DFT results

compound; space group; case; functional; result
CoIn2S4 thiospinel; -; -; r2SCAN+rVV10; "mean specific surface energy of the Wulff polyhedron 0.69 J m-2; flatness of the minimum-surface-energy crystal shape 1; elongation ratio of the Wulff shape 1; sphericity of the Wulff shape 0.97; formation energy of a 5 nm nanoparticle -0.570 eV atom⁻¹"
Rb2Hf6Ti9C12O6; P-31m; face: (1 1 -4); DFT (r2SCAN); "mean specific surface energy of the Wulff polyhedron 0.58 J m-2; surface area fraction of the dominant form on the equilibrium crystal shape 69 %; flatness of the minimum-surface-energy crystal shape 5.15; elongation ratio of the Wulff shape 1; sphericity of the Wulff shape 0.57; formation energy of a 5 nm nanoparticle -1.540 eV atom⁻¹"